Pa$_4$VO$_{10}$ [No. 166]; r²SCAN; magnetic moment 0.71 μB/formula unit
PtScF$_6$ [No. 2]; r²SCAN; total spin moment 0.00 μB/formula unit
NdRhIn$_5$ [No. 123]; PBEsol (remark: 4f moments left out); total spin moment 0.00 μB/formula unit
Cu$_2$Mg$_{11}$O$_{13}$ [No. 12]; r²SCAN; magnetic moment 0.00 μB/formula unit
NiAu$_3$ [No. 123]; r²SCAN; total spin moment per formula unit 0.00 μB
tetragonal NbRu; r²SCAN; total magnetic moment per formula unit 0.4 μB
Cu$_3$AuGa [No. 62]; r²SCAN; net magnetic moment 0.00 μB per formula unit
Mg$_3$HfCu$_8$H [No. 8]; r²SCAN; net magnetic moment 0.00 μB/formula unit
PtMnO$_2$ [No. 123]; PBE; total moment μ$_{tot}$ 0.00 μB per formula unit
BaCo2Bi2O [P4/mmm]; LAK (remark: another spin order may be lower); net magnetic moment 4.87 μB/formula unit
BaLuGaO2Se2 [P21/c]; r2SCAN+rVV10; net magnetic moment 0.00 μB/formula unit
GaAl$_3$P$_2$Se$_2$ [No. 160]; optB86b-vdW; total magnetic moment 0.00 μB per formula unit
YVO$_3$ [No. 194]; PBE (remark: another spin order may be lower); magnetic moment per formula unit 1.86 μB
Ba$_6$Mo$_3$SeO$_{18}$ [No. 146]; HSE06; total spin moment per formula unit 0.00 μB
TlF$_3$ [No. 62]; r²SCAN; total magnetic moment per formula unit 0.00 μB
La2Pt4InPb [P-3m1]; r²SCAN; magnetic moment per formula unit 0.00 μB
Sc$_2$NiSi [No. 11]; r2SCAN+rVV10; net moment per formula unit 0.00 μB
Ta$_2$Nb$_3$ [No. 139]; r²SCAN; magnetic moment 0.00 μB/formula unit
BaPt$_2$Cd$_7$ [No. 191]; r²SCAN; total spin moment 0.00 μB per formula unit
TlBa$_2$TaO$_6$ [No. 225]; PBE; magnetic moment 0.00 μB/formula unit
LuB$_3$O$_6$ [No. 72]; r²SCAN; magnetic moment per formula unit 0.00 μB
HfNbC$_2$ [No. 166]; r²SCAN; net magnetic moment 0.00 μB per formula unit
thortveitite-type In$_2$Ge$_2$O$_7$ [No. 12]; HSEsol; magnetic moment 0.00 μB/formula unit
D022 VPt3 [I4/mmm]; OFR2 (remark: other calculations of this phase find no net moment); total spin moment per formula unit 0.87 μB
Mn2GaAl2 [P4/m]; PBE (remark: another spin order may be lower); magnetic moment 4.80 μB/formula unit
BeSi2CN2 [Cmc21]; HSE06; magnetic moment per formula unit 0.00 μB
MnFe3 [P4/mmm]; r²SCAN (remark: other calculations of this phase find no net moment); net moment 7.62 μB/formula unit
EuMnO$_3$ [No. 62]; r2SCANh; total magnetic moment per formula unit 2.58 μB
Rb$_2$BaCaBr$_6$ [No. 225]; r2SCAN+rVV10; net magnetic moment 0.00 μB/formula unit
MgMn2Ge4O12 [C2]; r2SCAN+U; total spin moment 8.00 μB per formula unit
Ho$_3$CuGeS$_7$ [No. 173]; r²SCAN (remark: 4f moments left out); total magnetic moment 0.00 μB/formula unit
Ni3Fe [R-3m]; PBEsol; net magnetisation per formula unit 4.29 Bohr magnetons